Calculations on Sc35CaSb18P18 [P3m1] with DFT-r2SCAN yield a unit cell volume of 1595 Å³ and a number of formula units Z of 1.
With SevenNet-l3i5 (machine-learned potential), we obtain for InGaPSb [R3m] a unit cell volume (hexagonal axes, 12 atoms) of 338.6 Å³.
With r2SCAN+rVV10, we obtain for chloromagnesite (magnesium dichloride) a volume of the unit cell (hexagonal axes, 9 atoms) of 199.2 Å³.
Calculations on W2FeB2 [P4/mbm] with SevenNet-0 (machine-learned potential) yield a cell volume of 105.6 Å³, a number of formula units Z of 2 and a volume per atom of 10.56 Å³.
With DFT-r2SCAN, we obtain for NbTiB4 [Immm] a unit cell volume (Z = 2) of 106.7 Å³.
With DFT-HSE06, we obtain for IrGe2 [Pnnm] a unit cell volume of 101.8 Å³ and a number of atoms in the cell of 6.
Calculations on USrCa2O6 [R-3] with DFT-PBEsol yield a unit cell volume (hexagonal axes, Z = 3) of 465.5 Å³.
Calculations on VAuS2 [R-3m] with revTPSS yield a unit-cell volume (hexagonal axes, 12 atoms) of 197.5 Å³.
With r2SCAN+rVV10, we obtain for cubic Na3Sb [Fm-3m] a unit cell volume of 410.1 Å³, a number of formula units Z of 4 and a volume per atom of 25.63 Å³.
Calculations on SnSi2O6 [C222] with MACE-MPA-0 (machine-learned potential) yield a unit-cell volume of 296.8 Å³ and a number of atoms in the cell of 18.
With DFT-r2SCAN, we obtain for Ga3Cu2Y2 [Cmcm] a unit cell volume (Z = 4) of 520.2 Å³.
Calculations on ordered Hf0.5Zr0.5NbO4 [Pm] with MACE-MPA-0 (machine-learned potential) yield a cell volume V of 136.7 Å³ and a number of atoms in the cell of 12.
With r2SCAN+rVV10, we obtain for calcite-type sodium nitrate a volume of the unit cell (hexagonal axes, Z = 6) of 355.2 Å³.
With MS1, we obtain for cubic spinel cadmium indate a unit cell volume (Z = 8) of 794.2 Å³.
Calculations on PdBaNaH3 [P6_3/mmc] with DFT-r2SCAN yield a unit-cell volume of 193.0 Å³, a number of atoms in the cell of 12 and a volume per atom of 16.08 Å³.
Calculations on Ni3Ga2Al [P-3m1] with r2SCAN+rVV10 yield a cell volume V of 70.47 Å³ and a number of atoms in the cell of 6.
Calculations on ZnRuBa2O6 [Fm-3m] with r2SCAN+D3(BJ)-ATM (remark: not the ground state) yield a unit-cell volume (Z = 4) of 521.4 Å³ and a volume per atom of 13.04 Å³.
Calculations on Ag3Pt6Ir [P3m1] with DFT-PBEsol yield a unit-cell volume (Z = 1) of 153.4 Å³.
With PET-OMat-S (machine-learned potential), we obtain for In3Se2S2 [C2/m] a unit cell volume (Z = 2) of 348.6 Å³ and a volume per atom of 24.90 Å³.
Calculations on InTaO4 (indium tantalate) [C2] with DFT-PBEsol yield a unit cell volume (48 atoms) of 581.6 Å³.
With SevenNet-0 (machine-learned potential), we obtain for TlAg7 [Fm-3m] a unit cell volume of 611.1 Å³ and a number of formula units Z of 4.
With DFT-r2SCAN, we obtain for Ga2Ba3Ge4 [C2/m] a unit cell volume of 501.5 Å³ and a number of atoms in the cell of 18.
Calculations on half-Heusler ScNiSb [F-43m] with DFT (LDA) yield a volume of the conventional unit cell (12 atoms) of 211.9 Å³ and a volume per atom of 17.66 Å³.
Calculations on ZnPt5Mn2 [Pbam] with DFT-PBEsol yield a unit cell volume of 229.5 Å³ and a number of formula units Z of 2.
Calculations on 2H-copper gallium oxide with DFT-r2SCAN yield a unit cell volume (Z = 2) of 87.12 Å³.
With PBEsol+D3(BJ), we obtain for LiNa2 [I4/mcm] a volume of the conventional unit cell (12 atoms) of 344.7 Å³.
Calculations on Pb6SSe2Te3 [C2/m] with PET-MAD-S 1.6 (machine-learned potential) yield a unit cell volume of 763.6 Å³ and a number of formula units Z of 2.
With MACE-MPA-0 (machine-learned potential), we obtain for ordered Zn0.25Hg0.75Se0.25Te0.75 [P4/mmm] a unit cell volume (8 atoms) of 217.9 Å³.
Calculations on 2H-tantalum(IV) sulfide with HSE06+D3(BJ) yield a unit cell volume (6 atoms) of 107.9 Å³.
With Stillinger-Weber (force field), we obtain for zinc-blende cadmium sulphide a unit cell volume (Z = 4) of 198.7 Å³.
Calculations on InRhPtHf [F-43m] with DFT-HSE06 yield a unit-cell volume (16 atoms) of 275.8 Å³.
With DFT-r2SCAN, we obtain for HfLiS2 [Fd-3m] a volume of the unit cell (Z = 16) of 1097 Å³.